r2SCAN+rVV10 predicts that KAcSnS4 (No. 11) has an energy above hull of 23 meV/atom, a cohesive energy of 4.43 eV/atom, a density of 4.23 g/cm³ and a formation energy with spin-orbit coupling of -1.495 eV/atom. r2SCAN+rVV10 predicts that SrLaCuSe3 (No. 11) has an energy above hull of 47 meV/atom, a cohesive energy of 4.87 eV/atom and a density of 5.37 g/cm³. DFT (r2SCAN) predicts that ScTaNbO6 (P42nm) has an energy above hull of 59 meV/atom, a cohesive energy of 7.13 eV/atom, a density of 6.44 g/cm³ and a formation energy with spin-orbit coupling of -3.192 eV/atom. DFT (r2SCAN) predicts that Li3GaAl2O6 (C2/m) has an energy above hull of 21 meV/atom, a cohesive energy of 5.35 eV/atom and a density of 4.02 g/cm³. r2SCAN+U+rVV10 predicts that KSn2VBr8 (No. 2) has an energy above hull of 54 meV/atom, a density of 4.23 g/cm³ and a formation energy with spin-orbit coupling of -1.064 eV/atom. r2SCAN+rVV10 gives Na3Ac3US8 (No. 166) an energy above hull of 77 meV/atom, a cohesive energy of 5.06 eV/atom, a density of 4.95 g/cm³ and a formation energy with spin-orbit coupling of -2.028 eV/atom. r2SCAN+U predicts that Rb3CeV2O8 (No. 164) has an energy above hull of 0.0 meV/atom and a density of 4.05 g/cm³. r2SCAN+U predicts that K2VCl4F2 (C2/m) has an energy above hull of 14 meV/atom and a density of 2.56 g/cm³. r2SCAN+rVV10 gives KHg2SnBr8 (No. 2) an energy above hull of 87 meV/atom, a cohesive energy of 2.28 eV/atom, a density of 5.02 g/cm³ and a formation energy with spin-orbit coupling of -0.794 eV/atom. r2SCAN+U+rVV10 gives Rb2MgMnCl6 (R-3m) an energy above hull of 5 meV/atom and a density of 3.00 g/cm³. r2SCAN+rVV10 predicts that KThCl5 (No. 15) has an energy above hull of 117 meV/atom, a cohesive energy of 4.41 eV/atom, a density of 3.22 g/cm³ and a formation energy with spin-orbit coupling of -2.430 eV/atom. r2SCAN+rVV10 gives cubic antiperovskite Ba3BiN an energy above hull of 62 meV/atom, a cohesive energy of 3.83 eV/atom, a density of 6.30 g/cm³ and a formation energy with spin-orbit coupling of -1.014 eV/atom. DFT (r2SCAN) gives RbK2CdH5 (No. 140) an energy above hull of 0.0 meV/atom, a cohesive energy of 1.94 eV/atom and a density of 2.67 g/cm³. r2SCAN+rVV10 gives C11H5F4NO (No. 2) an energy above hull of 285 meV/atom, a cohesive energy of 5.37 eV/atom and a density of 1.86 g/cm³. DFT (r2SCAN) predicts that CsS2IO8 (C2/m) has an energy above hull of 0.0 meV/atom, a cohesive energy of 3.83 eV/atom, a density of 3.31 g/cm³ and a formation energy with spin-orbit coupling of -1.286 eV/atom. r2SCAN+rVV10 gives C8H10N4O5 (No. 2) an energy above hull of 308 meV/atom, a cohesive energy of 4.71 eV/atom and a density of 1.66 g/cm³. DFT (r2SCAN) gives BaPd2SnS4 (No. 5) an energy above hull of 105 meV/atom, a cohesive energy of 4.07 eV/atom, a density of 5.39 g/cm³ and a formation energy with spin-orbit coupling of -0.905 eV/atom. r2SCAN+rVV10 predicts that Rb2LiAsS4 (No. 70) has an energy above hull of 31 meV/atom, a cohesive energy of 3.33 eV/atom and a density of 2.84 g/cm³. DFT (r2SCAN) gives half-Heusler FeTiTe an energy above hull of 150 meV/atom, a cohesive energy of 4.28 eV/atom, a density of 7.70 g/cm³ and a formation energy with spin-orbit coupling of -0.399 eV/atom. r2SCAN+rVV10 gives C2H4N8O2Rb2 (P21/c) an energy above hull of 162 meV/atom, a cohesive energy of 4.39 eV/atom and a density of 2.56 g/cm³. DFT (r2SCAN) predicts that Cu2GaAlSe4 (No. 121) has an energy above hull of 13 meV/atom, a cohesive energy of 3.69 eV/atom and a density of 5.17 g/cm³. r2SCAN+rVV10 predicts that NaSrAuSe2 (No. 13) has an energy above hull of 30 meV/atom, a cohesive energy of 3.80 eV/atom, a density of 5.74 g/cm³ and a formation energy with spin-orbit coupling of -1.332 eV/atom. r2SCAN+rVV10 gives Ba3Sn2Sb2 (No. 12) an energy above hull of 31 meV/atom, a cohesive energy of 3.72 eV/atom, a density of 5.61 g/cm³ and a formation energy with spin-orbit coupling of -0.984 eV/atom. r2SCAN+U gives Fe2MoO4 (No. 12) an energy above hull of 0.0 meV/atom and a density of 5.64 g/cm³.